compound  space group  functional  free-carrier plasma frequency [eV]  root mean square (RMS) electron velocity on the Fermi surface [×10⁵ m/s]  bulk resistivity × electron mean free path [×10⁻¹⁶ Ω m²]  minimum unscreened plasma frequency [eV]  plasma frequency along the direction where it is highest [eV]  resistivity × MFP along the best axis [×10⁻¹⁶ Ω m²]
Hf3Ni2Ge3  Cmcm  r2SCAN  3.19  3.77  19.5  2.86  3.43  16.6
tetragonal Cu5In2Mg  No. 123  r2SCAN  7.94  12.3  9.76  7.52  8.14  9.31
monoclinic La2Sb4ScZr  No. 10  r2SCAN+rVV10  3.27  6.32  29.4  3.16  3.35  28.6
rhombohedral InRh3Se2Sn  No. 166  r2SCAN  1.75  3.31  60.3  1.68  1.79  58.3
tetragonal Al2Cu2Sr  No. 139  r2SCAN  6.03  7.39  10.4  4.81  6.56  8.81
SrInGa  Imm2  r2SCAN  2.50  5.54  47.2  2.25  2.92  35.6
orthorhombic Pt2TaV  No. 65  r2SCAN  4.44  4.74  13.2  4.09  4.65  11.9
orthorhombic B4ReTh  No. 65  r2SCAN  3.06  4.41  24.8  2.52  3.62  17.9